triclinic Fe6Na3O10 [#1] by r2SCAN+U → magnetic moment 21.00 μB/formula unit